InO₄V in I4₁/a
functional: r2SCAN, harmonic, at constant volume
harmonic heat capacity at 298 K by r2SCAN: 111.0 J/(mol K)

O₁₆Sr₂Zr₇ in R3̄
functional: r2SCAN, harmonic, at constant volume
harmonic heat capacity at 298 K by r2SCAN: 482 J/(mol K)

HfLi₂O₃ in Cmmm
functional: r2SCAN, harmonic, at constant volume
harmonic heat capacity at 298 K by r2SCAN: 113.4 J/(mol K)

Hf₂N₆RbSc₃ in P3̄m1, element: Rb
functional: r2SCAN, harmonic, at constant volume
harmonic heat capacity at 298 K by r2SCAN: 232 J/(mol K)